Simulation summary

- MgCr2Ir3 (space group P4/mmm): DFT (r2SCAN) quadrupole coupling size (Cr) 5.49 MHz, highest NQR line (Cr) 2.75 MHz